First-principles data

Task: estimate the r2SCAN + spin-orbit coupling result for electrons in BaAs2O6 (C2/c).
Answer: thermoelectric power at 600 K and a carrier density of 1e+18 cm⁻³ -501 μV K⁻¹, thermoelectric power at 600 K and a carrier density of 1e+19 cm⁻³ -306 μV K⁻¹ and thermoelectric power at 600 K and a carrier density of 1e+20 cm⁻³ -131 μV K⁻¹

Task: estimate the HSE06 result for orthorhombic AsH₂ScSr (Cmcm, orthorhombic).
Answer: calculated lowest direct bandgap 0.31 eV, calculated E_g (with SOC) 0.29 eV and calculated minimum direct band gap with spin-orbit coupling 0.29 eV